First-principles data

LiTbSe2 [R-3m] was studied in DFT-r2SCAN, where its volume of the unit cell (hexagonal axes) equals 279.7 Å³ and its number of formula units Z equals 3.

Within DFT-HSE06, Pd3Pt2Fe3 intermetallic [#166] (remark: not the ground state) is found to have a volume of the unit cell (hexagonal axes, 24 atoms) of 347.2 Å³.

Within r2SCAN+rVV10, the uranium copper antimonide U3CuSb5 [#193] is found to have a volume of the unit cell (Z = 2) of 444.6 Å³.

Within DFT-PBEsol, GeZnTe2 [#140] is found to have a volume of the unit cell (16 atoms) of 397.0 Å³.

Fe2CuNi intermetallic [#123] was studied in EAM (force field), where its volume of the unit cell equals 46.58 Å³ and its number of formula units Z equals 1.

Within MACE-MPA-0 (machine-learned potential), the yttrium zinc germanide YZn2Ge2 [#164] is found to have a volume of the unit cell (5 atoms) of 104.6 Å³.

Within GFN1-xTB (tight binding), WSSe [#6] (remark: doubtful: it relaxed to a cell whose proportions differ from the given one's by over 8%) is found to have a volume of the unit cell of 214.3 Å³ and a number of atoms in the cell of 12.

Bi3O4Cl [#15] was studied in BLYP, where its volume of the unit cell (32 atoms) equals 685.1 Å³.

the copper sulfide Cu2S [#224] was studied in DFT-PBEsol, where its volume of the unit cell equals 115.9 Å³ and its number of formula units Z equals 2.

Within DFT-PBEsol, BeZn2SSe2 [#44] is found to have a volume of the unit cell (12 atoms) of 232.8 Å³.

Within DFT-r2SCAN, calcite-type GaBO3 is found to have a volume of the unit cell (hexagonal axes, 30 atoms) of 257.1 Å³.

Within PET-OMAD-S (machine-learned potential), SnPbSi3Ge5 [Cm] is found to have a volume of the unit cell (Z = 2) of 485.8 Å³.